α-aluminum oxide (space group R-3c), C_O–Cu_i complex; HSE06 (remark: the host may rearrange around C_O–Cu_i(+3); a level of C_O–Cu_i may be missing); pairing energy (C_O^•• + Cu_i^• → (C_O–Cu_i)^•••, positive if bound): 0.91 eV
monoclinic hafnia (space group P2_1/c), Nb_Hf–S_O complex; HSE06 (remark: a level of Nb_Hf–S_O may be missing); pairing energy (Fermi level in the middle of the gap, positive if bound): 0.25 eV; pairing energy (neutral pair from neutral constituents, positive if bound): 0.35 eV
IGZO (space group P2/m), N_O–Si_Ga complex, ordered alloy; r²SCAN (remark: the host may rearrange around N_O(+2)); pairing energy (N_O^•• + Si_Ga^• → (N_O–Si_Ga)^•••, positive if bound): -0.41 eV